compound, space group, case, functional, total magnetic moment per atom [μB/atom]
anilite Cu7S4, -, -, r²SCAN, 0.0
lanthanum nickel telluride La2Ni2Te, "R-3m, rhombohedral", -, r²SCAN, 0.0
Co2Ni2Ir5, C2/m, -, r²SCAN, 0.8
VNi2Al3, P4/mmm, -, r²SCAN, 0.0
Co4PdCu intermetallic, "P-6, hexagonal", -, GGA-PBEsol, 1.2
ruthenium oxide Ru2O5, "C2/c, monoclinic", -, r²SCAN, 0.0
lanthanum tungsten nitride LaWN3, "R3c, rhombohedral", -, r²SCAN, 0.0
yttrium nickel antimonide YNiSb2, "P4/nmm, tetragonal", -, r2SCAN+U, 0.0
thallium barium selenide Tl2BaSe2, "R-3m, rhombohedral", -, r²SCAN, 0.0
Al2SbP, "R3m, rhombohedral", -, r²SCAN, 0.0
Sr15Ag4O24, P2, -, r²SCAN, 0.0
YCoAl2 intermetallic, "Cmcm, orthorhombic", -, r2SCAN+rVV10, 0.0
strontium chromium platinum germanide Sr2CrPt4Ge3, "P-4m2, tetragonal", -, r²SCAN, 0.0
KNiAsCl6, "P312, trigonal", -, r2SCAN+U+rVV10, 0.2
hafnium vanadium bromide HfVBr6, "P-31m, trigonal", parallel magnetic moments, rev-vdW-DF2, 0.4
cerium tantalum sulfide Ce2TaS6, "P2_1/c, monoclinic", -, r²SCAN, 0.1
Mg2HfTi2CN4, R3m, -, GGA-PBEsol, 0.0
MnB2I8, "C2/m, monoclinic", -, r2SCAN+U+rVV10, 0.0
lanthanum lutetium copper oxide La3LuCu2O8, "P4mm, tetragonal", -, r²SCAN, 0.0
Hf2Zr3Co2 intermetallic, "C2/m, monoclinic", -, r²SCAN, 0.0
PbCo(PO4)2, "C2/m, monoclinic", -, r2SCAN+U, 0.0
Li2Ce2O2TeSe, "P4mm, tetragonal", -, r²SCAN, 0.2
BaPbBiAsF4, "P3m1, trigonal", -, rev-vdW-DF2, 0.0
Pb2MnSnCl8, P2/m, -, r2SCAN+U+rVV10, 0.0